SrHfGe₂O₇ (C2, monoclinic) by r²SCAN → max. longitudinal piezo coefficient e 0.83 C/m2, maximum longitudinal piezoelectric coefficient d_33* 6.2 pC/N, largest shear piezoelectric modulus d 12.4 pC/N, hydrostatic piezoelectric strain coefficient (magnitude) 3.0 pC/N, maximum g_33 over all directions 55.5 mV m/N, maximum k_t² 3.3 %
ZnIn₂Te₄ (zinc indium telluride) (I-42m, tetragonal) by r2SCAN+rVV10 and r2SCAN → max. longitudinal piezo coefficient e 0.18 C/m2, maximum longitudinal piezoelectric coefficient d_33* 3.6 pC/N, largest shear piezoelectric modulus d 7.2 pC/N, hydrostatic piezoelectric strain coefficient (magnitude) 0.0 pC/N, maximum g_33 over all directions 34.3 mV m/N, maximum k_t² 0.5 %
half-Heusler ZrNiGe (F-43m) by r²SCAN → max. longitudinal piezo coefficient e 0.57 C/m2, maximum longitudinal piezoelectric coefficient d_33* 3.2 pC/N, largest shear piezoelectric modulus d 5.6 pC/N, hydrostatic piezoelectric strain coefficient (magnitude) 0.0 pC/N, maximum g_33 over all directions 15.5 mV m/N, maximum k_t² 0.6 %
Ba₂CuGe₂O₇ (P-42₁m, tetragonal) by r2SCAN and HSE06 → max. longitudinal piezo coefficient e 0.19 C/m2, maximum longitudinal piezoelectric coefficient d_33* 3.3 pC/N, largest shear piezoelectric modulus d 9.0 pC/N, hydrostatic piezoelectric strain coefficient (magnitude) 0.0 pC/N, maximum g_33 over all directions 37.9 mV m/N, maximum k_t² 0.3 %
CsNa2Be6(BO3)5 (C2) by r²SCAN → max. longitudinal piezo coefficient e 0.09 C/m2, hydrostatic piezoelectric strain coefficient (magnitude) 0.3 pC/N, maximum k_t² 0.1 %
BaZnOTe (P63mc) by r2SCAN+rVV10 and r2SCAN → max. longitudinal piezo coefficient e 0.22 C/m2, maximum longitudinal piezoelectric coefficient d_33* 3.8 pC/N, largest shear piezoelectric modulus d 8.9 pC/N, hydrostatic piezoelectric strain coefficient (magnitude) 1.5 pC/N, maximum g_33 over all directions 40.3 mV m/N, maximum k_t² 0.6 %
chalcopyrite CuAlS2 (I-42d) by r²SCAN → max. longitudinal piezo coefficient e 0.15 C/m2, maximum longitudinal piezoelectric coefficient d_33* 1.4 pC/N, largest shear piezoelectric modulus d 2.7 pC/N, hydrostatic piezoelectric strain coefficient (magnitude) 0.0 pC/N, maximum g_33 over all directions 20.5 mV m/N, maximum k_t² 0.2 %
Ca4Ru6O19 (I23) by r2SCAN and HSE06 → max. longitudinal piezo coefficient e 0.63 C/m2, maximum longitudinal piezoelectric coefficient d_33* 14.9 pC/N, largest shear piezoelectric modulus d 25.9 pC/N, hydrostatic piezoelectric strain coefficient (magnitude) 0.0 pC/N, maximum g_33 over all directions 64.6 mV m/N, maximum k_t² 1.3 %
MnCr₂GeSe₆ (R3, rhombohedral) by r2SCAN+U and HSE06 → max. longitudinal piezo coefficient e 0.30 C/m2, maximum longitudinal piezoelectric coefficient d_33* 3.7 pC/N, largest shear piezoelectric modulus d 7.5 pC/N, hydrostatic piezoelectric strain coefficient (magnitude) 0.7 pC/N, maximum g_33 over all directions 20.3 mV m/N, maximum k_t² 0.4 %